DFT results

NaAgRe$_2$O$_8$ (No. 12) was studied in r2SCAN+rVV10, where its unit cell volume equals 356.2 Å³ and its number of formula units Z equals 2.

rock-salt TaC (No. 225) was studied in r2SCAN0, where its cell volume V equals 87.68 Å³, its number of formula units Z equals 4 and its volume per atom equals 10.96 Å³.

K$_2$Hf(AsO$_4$)$_2$ (No. 147) was studied in r²SCAN, where its volume of the unit cell (13 atoms) equals 222.8 Å³.

Within r²SCAN, CaNi$_4$Ir (No. 65) is found to have a unit-cell volume of 169.7 Å³, a number of atoms in the cell of 12 and a volume per atom of 14.14 Å³.

ScPaBr$_6$ (No. 12) was studied in r2SCAN+rVV10, where its unit cell volume (Z = 2) equals 514.2 Å³.

Within PBEsol, Ti$_2$V$_3$ (No. 69) is found to have a unit-cell volume of 286.9 Å³, a number of formula units Z of 4 and a volume per atom of 14.35 Å³.

YGeTaO$_6$ (No. 149) was studied in r²SCAN, where its unit cell volume (Z = 1) equals 109.7 Å³.

LaRe$_2$Si$_2$ (No. 74) was studied in r²SCAN, where its unit cell volume (Z = 4) equals 370.8 Å³.

K$_2$CrAs (No. 63) was studied in r2SCAN+rVV10, where its unit cell volume (Z = 4) equals 473.1 Å³ and its volume per atom equals 29.57 Å³.

Within r2SCAN+D3(BJ)-ATM, K2S3 (Cmc21) is found to have a conventional cell volume (Z = 4) of 529.5 Å³.

LuRu$_3$B (No. 221) was studied in MS2, where its cell volume (5 atoms) equals 70.57 Å³ and its volume per atom equals 14.11 Å³.

Within PBE+D3, AgNO3 (R-3c) is found to have a conventional cell volume (hexagonal axes, 30 atoms) of 401.1 Å³.

Within PBEsol, ZrGe3O8 (Pm) is found to have a unit cell volume (Z = 1) of 161.5 Å³.

TiNbO$_4$ (No. 119) was studied in PBE, where its unit cell volume (Z = 2) equals 151.3 Å³ and its volume per atom equals 12.60 Å³.

Within rVV10, HfZrNbTe6 (P3m1) is found to have a unit cell volume (Z = 1) of 270.3 Å³.

Within PBEsol, HfNbBN (No. 160) is found to have a unit-cell volume (hexagonal axes, Z = 3) of 142.1 Å³.

Within HSE06+D3, TiSn$_3$SSe$_7$ (No. 156) is found to have a unit cell volume (12 atoms) of 302.6 Å³.

Within CHGNet 0.3.0 (machine-learned potential), Pb2CoWO6 (C2/m) is found to have a volume of the unit cell (20 atoms) of 265.7 Å³.

Within LAK, hexagonal HfB$_2$ is found to have a cell volume V of 30.04 Å³, a number of atoms in the cell of 3 and a volume per atom of 10.01 Å³.

Nb3MoAl2B2 (P3m1) was studied in LDA, where its cell volume equals 114.4 Å³, its number of atoms in the cell equals 8 and its volume per atom equals 14.30 Å³.

Within HSE06, TiRuPtAl (I-4m2) is found to have a unit-cell volume of 113.7 Å³, a number of atoms in the cell of 8 and a volume per atom of 14.21 Å³.

TiSn2Pt2S10 (P3m1) was studied in rev-vdW-DF2, where its volume of the conventional unit cell equals 304.8 Å³ and its number of atoms in the cell equals 15.

Within PBE, La$_2$NiZn$_3$ (No. 8) is found to have a unit cell volume of 256.0 Å³ and a number of atoms in the cell of 12.

Mn$_2$WO$_6$ (No. 64) was studied in PBE+U, where its cell volume V (36 atoms) equals 415.4 Å³.

Within HSEsol, K$_4$BeP$_2$ (No. 166) is found to have a unit cell volume (hexagonal axes, 21 atoms) of 657.3 Å³.

Ca$_3$(BO$_3$)As (No. 194) was studied in r²SCAN, where its volume of the unit cell (16 atoms) equals 269.4 Å³.

NaHF (No. 12) was studied in r²SCAN, where its volume of the conventional unit cell equals 148.6 Å³ and its number of formula units Z equals 4.

NiAu (No. 129) was studied in HISS (remark: doubtful: the cell isn't fully relaxed), where its conventional cell volume (Z = 2) equals 59.93 Å³.

Within HSE06, Cd$_3$SbCl$_3$ (No. 221) is found to have a cell volume (Z = 1) of 184.5 Å³.

Hf$_3$Sn (No. 223) was studied in HSE06, where its conventional cell volume equals 174.5 Å³ and its number of formula units Z equals 2.

Within SevenNet-0 (machine-learned potential), Y$_2$Cu$_2$Al (No. 65) is found to have a volume of the unit cell of 203.3 Å³ and a number of formula units Z of 2.

V$_2$Se$_3$SH$_2$ (No. 6) was studied in HSE06+D3, where its cell volume V (Z = 1) equals 115.5 Å³.